Simulation summary

[PET-OMAD-S+D3(BJ) (machine-learned potential)] Zn3GaAlS6 in R3m, no. 160: volume of the conventional unit cell (hexagonal axes, 33 atoms) = 609.3 Å³, volume per atom = 18.46 Å³
[GGA-PBEsol] BaPI in Cc, no. 9: volume of the conventional unit cell (12 atoms) = 418.1 Å³, volume per atom = 34.85 Å³
[r²SCAN+rVV10] Na2AgSrBr5 in Cmc21, no. 36: volume of the conventional unit cell (36 atoms) = 1131 Å³
[GGA-PBEsol] Ag2O in Pnma, no. 62: volume of the conventional unit cell = 166.2 Å³, number of formula units Z = 4
[r²SCAN] BaRuF6 in R-3, no. 148: volume of the conventional unit cell (hexagonal axes) = 342.0 Å³, number of atoms in the cell = 24
[GGA-PBEsol] Al4Ga3B3P8As2 in Cm, no. 8 (remark: doubtful: it relaxed to a cell whose proportions differ from the given one's by over 8%): volume of the conventional unit cell (Z = 2) = 712.0 Å³, volume per atom = 17.80 Å³
[EAM (force field)] NiAg in P-6m2: volume of the conventional unit cell (2 atoms) = 29.08 Å³
[DFT-LDA] Y3InN2 in P63/mmc: volume of the conventional unit cell (12 atoms) = 215.8 Å³
[r²SCAN] BiMoN3 in R3c, no. 161: volume of the conventional unit cell (hexagonal axes) = 399.3 Å³, number of atoms in the cell = 30
[r²SCAN] Li2CuMgF6 in P1, no. 1: volume of the conventional unit cell (Z = 1) = 101.2 Å³, volume per atom = 10.12 Å³
[TPSS] CuSbF4 in R-3m: volume of the conventional unit cell (hexagonal axes, 18 atoms) = 245.4 Å³
[GGA-PBEsol] GeSi3 in P2/m, no. 10: volume of the conventional unit cell (8 atoms) = 164.9 Å³
[r²SCAN+U] Ba2La2Co4O11 in Pmmm: volume of the conventional unit cell = 242.4 Å³, number of atoms in the cell = 19
[r²SCAN] Fe2ZnGa3Ge2 in P21/c, no. 14: volume of the conventional unit cell (Z = 2) = 246.4 Å³
[GGA-PBEsol] TaNi2Al in P4/mmm, no. 123: volume of the conventional unit cell = 51.00 Å³, number of formula units Z = 1, volume per atom = 12.75 Å³
[r²SCAN+rVV10] Bi(BF4)F2 in P21, no. 4: volume of the conventional unit cell (Z = 2) = 203.8 Å³, volume per atom = 12.74 Å³